## γ-NH₄Br (space group P4/nmm)
r2SCAN+rVV10 results
E_f: -0.60 eV/atom
observed: NH4Br (solid, Pm-3m): formation enthalpy -270.8 kJ/mol (298 K)

## PbHfO3 (space group Pbam)
r2SCANh results
E_f: -2.76 eV/atom

## RuW₂N (space group P6̄m2)
BLYP results
E_f: -0.14 eV/atom

## Rb4AuI3 (space group Cmmm)
r2SCANh results
E_f: -1.38 eV/atom

## TaMn₂Li₃S₆ (space group C2/m)
r²SCAN results
E_f: -1.27 eV/atom

## AuZrGe₂ (space group P4/nmm)
OFR2 results
E_f: -0.45 eV/atom

## ZnAuMn (space group I4mm)
r²SCAN results
E_f: -0.24 eV/atom

## In₂HgCu₂Se₃S₂ (space group Cm)
r2SCAN+rVV10 results
remark: doubtful: it includes the strain energy of another functional's geometry
E_f: -0.52 eV/atom

## ordered Ga₀.₅Al₀.₅As₀.₁₂₅P₀.₁₂₅Sb₀.₇₅ (space group Cm)
GGA-PBEsol results
E_f: -0.12 eV/atom

## In₃MgBa₂ (space group Fmmm)
r²SCAN results
E_f: -0.49 eV/atom

## GaCuKBO₄ (space group I4̄)
MACE-MPA-0 (machine-learned potential) results
E_f: -1.68 eV/atom

## HfPt8 (space group I4/mmm)
r2SCAN+rVV10 results
E_f: -0.56 eV/atom

## Cr2FeIr9 (space group P-3m1)
MACE-MPA-0 (machine-learned potential) results
E_f: -0.17 eV/atom

## Sn₂RhMg₄ (space group Cmmm)
r²SCAN results
E_f: -0.27 eV/atom

## Ti₅Si₃ (space group I4/mcm)
r²SCAN results
E_f: -0.76 eV/atom
observed: Ti5Si3 (hexagonal, P63/mcm): formation enthalpy -579 kJ/mol

## In₆Sr₂Si (space group P3̄m1)
HSE results
E_f: -0.26 eV/atom